lithium niobate-type MgTiO3 | PBE | density 3.80 g/cm³ | cohesive energy 6.16 eV/atom [experimental value: MgTiO3 (rhombohedral, R-3): density 3.84 g/cm³]
orthorhombic SrCaCo2N2 [Pmmm, #47] | r²SCAN | density 4.68 g/cm³ | cohesive energy 4.45 eV/atom
cubic Ba2EuBiO6 [Fm-3m, #225] | r2SCAN+rVV10 | density 7.50 g/cm³ | energy above competing phases 15 meV/atom | cohesive energy 5.19 eV/atom
double perovskite NaLa2TaO6 | r²SCAN | density 6.91 g/cm³ | energy above competing phases -5 meV/atom | cohesive energy 6.75 eV/atom
tetragonal CaYb4O5 [I4/m, #87], treated as non-magnetic | r²SCAN | density 9.89 g/cm³ | cohesive energy 5.62 eV/atom | states at Fermi level 0.46 per eV per atom
NbPtB [Cmcm] | r²SCAN | density 13.06 g/cm³ | cohesive energy 6.87 eV/atom | states at Fermi level 0.376 per eV per atom
hexagonal CaCo3B2 [P6/mmm, #191] | PBE | density 6.11 g/cm³ | energy above competing phases 20 meV/atom | cohesive energy 5.22 eV/atom | states at Fermi level 0.33 per eV per atom
PbSb2O6-type MnSb2O6 | r2SCAN+rVV10 | density 6.07 g/cm³ | energy above competing phases 46 meV/atom | cohesive energy 4.62 eV/atom
monoclinic RbBi5Te8 [C2/m, #12] | r2SCAN+rVV10 | density 6.76 g/cm³ | energy above competing phases 34 meV/atom | cohesive energy 2.77 eV/atom
rhombohedral Ca3AuRuO6 [R-3c, #167] | r²SCAN | density 6.06 g/cm³ | cohesive energy 5.06 eV/atom
hexagonal CaAlGe [P6_3/mmc, #194] | r²SCAN | density 3.44 g/cm³ | energy above competing phases 17 meV/atom | cohesive energy 3.73 eV/atom | states at Fermi level 0.20 per eV per atom
hexagonal Ti2Tl2C [P6_3/mmc, #194] | r²SCAN | density 9.72 g/cm³ | cohesive energy 4.69 eV/atom | states at Fermi level 0.389 per eV per atom
Lu6Ni2Sn [Immm] | r²SCAN | density 10.17 g/cm³ | energy above competing phases 21 meV/atom | cohesive energy 4.71 eV/atom | states at Fermi level 0.64 per eV per atom
monoclinic Mn4FeGe [C2/m, #12] | r²SCAN | density 7.19 g/cm³ | cohesive energy 3.66 eV/atom | states at Fermi level 0.553 per eV per atom
orthorhombic VCl2 [Pnn2, #34] | r2SCAN+U+rVV10 | density 3.18 g/cm³ | energy above competing phases 57 meV/atom [experimental value: VCl2 (P-3m1): density 3.09 g/cm³ (293 K)]
trigonal Ba3NiTa2O9 [P-3m1, #164] | r²SCAN | density 7.97 g/cm³ | energy above competing phases -49 meV/atom | cohesive energy 6.54 eV/atom [experimental value: density 8.017 g/cm³ (1:2 ordered hexagonal perovskite, theoretical density from lattice parameters)]
tetragonal LiPdH2 [I4_1/amd, #141] | r²SCAN | density 5.85 g/cm³ | energy above competing phases -45 meV/atom | cohesive energy 2.98 eV/atom | states at Fermi level 0.08 per eV per atom
monoclinic SrI2 [P2_1/c, #14] | vdW-DF3-opt2 | density 4.65 g/cm³ | energy above competing phases -616 meV/atom [experimental value: SrI2 (Pbca): density 4549 kg/m³ (298 K)]
Y3Pt4Al7 [Immm] | r²SCAN | density 7.95 g/cm³ | cohesive energy 5.33 eV/atom | states at Fermi level 0.361 per eV per atom
cubic Cs2AgScI6 [Fm-3m, #225] | r²SCAN | density 4.70 g/cm³ | energy above competing phases 28 meV/atom | cohesive energy 2.95 eV/atom
monoclinic LiMnF4 [P2_1/c, #14] | r2SCAN+rVV10 | density 3.58 g/cm³ | energy above competing phases -19 meV/atom | cohesive energy 4.45 eV/atom
Ag2Zn3ZrF12 [P4/mmm] | r²SCAN | density 4.59 g/cm³ | energy above competing phases 145 meV/atom | cohesive energy 4.01 eV/atom | states at Fermi level 0.03 per eV per atom
cubic HfRh3C [Pm-3m, #221] | r²SCAN | density 12.11 g/cm³ | cohesive energy 6.43 eV/atom | states at Fermi level 1.05 per eV per atom
InZrS2 [R-3m] | PBE | density 4.69 g/cm³ | energy above competing phases 40 meV/atom | cohesive energy 4.79 eV/atom | states at Fermi level 0.52 per eV per atom
tetragonal SnS [P4_2/mmc, #131] | r²SCAN | density 4.756 g/cm³ | mean distance to the nearest neighbour 2.684 Å | lattice constant a 3.663 Å | lattice constant c 7.846 Å | mean distance from the Sn site to its 4 nearest neighbours 2.684 Å [experimental value: SnS (herzenbergite, GeS type, Pnma): density 5.197 g/cm³ (298 K, X-ray diffraction)]
cubic ordered Zn0.25Hg0.75Te [P-43m, #215] | PBEsol | density 7.421 g/cm³ | mean distance to the nearest neighbour 2.715 Å | lattice constant a 6.411 Å | mean distance from Zn to its 4 nearest neighbours 2.653 Å | mean distance from Hg to its 4 nearest neighbours 2.819 Å
TbCo3B2 [P6/mmm] | r²SCAN | density 9.22 g/cm³ | energy above competing phases 28 meV/atom | states at Fermi level 0.33 per eV per atom
Ca3AlP3 [Pnma] | r2SCAN+rVV10 | density 2.53 g/cm³ | energy above competing phases -30 meV/atom | cohesive energy 4.29 eV/atom
orthorhombic ThTiN3 [Pbam, #55] | r²SCAN | density 8.45 g/cm³ | energy above competing phases 90 meV/atom | cohesive energy 6.59 eV/atom
Na2BaUOS4 [Imm2] | r²SCAN | density 4.12 g/cm³ | cohesive energy 4.58 eV/atom
cubic Th3P4-type Ti3N4 | r²SCAN | density 5.18 g/cm³ | cohesive energy 6.22 eV/atom
tetragonal KCd4P3 [P4/mmm, #123] | PBE | density 4.72 g/cm³ | energy above competing phases 45 meV/atom | cohesive energy 1.96 eV/atom